First-principles data

Calculations on silver tantalate [R-3c] with vdW-DF yield a volume of the conventional unit cell (hexagonal axes, 30 atoms) of 384.0 Å³.